Simulation summary

Compound	Symmetry	Theory	Photon energy of the first bright exciton, with its try's spin-orbit shift [eV]
monoclinic Zr₂(PO₄)₂(SO₄)	Pc, #7	derived from HSE06, and from the Bethe-Salpeter equation (on r2SCAN's bands, from G0W0's gap), with any spin-orbit correction	6.47